Within r2SCAN, In5C3N (P63mc) is found to have a unit cell volume of 301.8 Å³ and a number of atoms in the cell of 18.